Calculated properties

tetragonal Ga₂MgNiPt₄ in P4/mmm, tetragonal was studied in r2SCAN meta-GGA, where its E_f equals -0.65 eV atom⁻¹. triclinic C₁₀H₁₀O₆ in P1̄, triclinic was studied in r2SCAN+rVV10, where its energy separation between the two highest valence bands equals 1.08 eV.